Computed values

crystal	symmetry	theory	result
Y5W2O12	C2/m	r2SCAN	conventional cell volume 502.4 Å³; number of atoms in the cell 38
LuScIn	P4/nmm	r2SCAN+SOC	unit cell volume 154.2 Å³; number of atoms in the cell 6; volume per atom 25.70 Å³
Fe3Se4	P-1	r2SCAN	unit cell volume 288.7 Å³; number of formula units Z 2
Mg2LaPd2	Fmmm	PET-MAD-S 1.6 (machine-learned potential)	unit cell volume 427.8 Å³; number of formula units Z 4; volume per atom 21.39 Å³